Calculated properties

## Cs2NaYCl6 in Fm-3m, (110) surface, ending in half a plane of Cl over Cs2NaYCl2
r2SCAN+rVV10 results
occupied surface-state energy relative to the VBM: 0.50 eV
tensile surface stress τ averaged over in-plane directions: -0.1 N/m

## Ba2MgO3 in C2/c, (001) surface, ending in O over Ba
r2SCAN results
occupied surface-state energy relative to the VBM: 0.39 eV
energy of the lowest unoccupied surface state below the CBM: 0.48 eV
tensile surface stress τ averaged over in-plane directions: 0.6 N/m